DFT results

Formula, Symmetry, Method, Conventional cell volume [Å³], Number of formula units Z
W2S3Se, No. 11, r²SCAN+D3(BJ), 223.9, 2